Computed values

Formula	Space group	Functional	Result
tetragonal Ga2PtTi	P4/mmm	r2SCAN	distance to the convex hull 78 meV atom⁻¹; crystal binding energy relative to isolated atoms 4.67 eV per atom; electronic DOS g(EF) 0.47 per eV per atom; band-structure Sommerfeld coefficient γ_band 4.40 mJ/(mol K²); mass per unit volume 10.52 g cm⁻³; E_form (SOC) -0.644 eV per atom
tetragonal CoTiY2Si2	P-4m2	PBEsol+DMFT	γ 29.820 mJ/(mol K²)
α-Zr2N2S	-	PBEsol	lowest ω_opt(Γ) (< 0 if imaginary) 161.6 cm^-1; mean coefficient of linear thermal expansion at T = 300 K 6.792 ×10⁻⁶ K⁻¹; CTE perpendicular to c at 300 K 5.486 ×10⁻⁶ K⁻¹; linear expansion coefficient α∥c at 300 K 9.405 ×10⁻⁶ K⁻¹; Grüneisen γ(300 K) 1.517; heat capacity Cp at 300 K 98.35 J/(mol K)
ScSb3Te6	R-3m	r²SCAN+rVV10	heat capacity Cv at 50 K 137 J/(mol K); heat capacity Cv at 100 K 207 J/(mol K); heat capacity Cv at 200 K 237 J/(mol K); heat capacity Cv at 298 K 244 J/(mol K); heat capacity Cv at 600 K 248 J/(mol K); heat capacity Cv at 1000 K 249 J/(mol K)